Computed values

At the HSE06 level, Al at a substitutional site adjacent to a F interstitial in alpha-Ge shows a net spin moment (charge 0) of 0 μB and a net spin moment (charge -2) of 0 μB.
At the HSE06 level, substitutional Si on the La site adjacent to a native O interstitial in hexagonal La2O3 (P-3m1, trigonal) (remark: another spin is within 0.1 eV) shows a net spin moment (charge +3) of 0 μB.
At the HSE06 level, substitutional C on the Si site adjacent to substitutional Sn on the Si site in low quartz (SiO2) (remark: the host may rearrange around C_Si–Sn_Si(-1)) shows a net spin moment (charge -1) of 1 μB.
According to HSE06, substitutional La on the Hf site in baddeleyite-type HfO2 (remark: the host may rearrange around La_Hf(+2)) has a net spin moment (charge +2) of 3 μB.
At the HSE06 level, a vacancy on the As sublattice in cubic AlAs shows a net spin moment (charge +3) of 0 μB, a net spin moment (charge +1) of 0 μB and a net spin moment (charge -1) of 0 μB.
According to HSE06, substitutional Be on the Al site adjacent to substitutional Li on the Al site in wurtzite AlN (P63mc, hexagonal) (remark: another spin is within 0.1 eV) has a net spin moment (charge +1) of 2 μB and a net spin moment (charge 0) of 3 μB.
At the HSE06 level, substitutional N on the O site adjacent to a Li interstitial in B4 ZnO shows a net spin moment (charge +1) of 1 μB and a net spin moment (charge 0) of 0 μB.
According to HSE06, As on Si's site next to Sn on Si's site in diamond cubic Si (Fd-3m) has a net spin moment (charge +1) of 0 μB.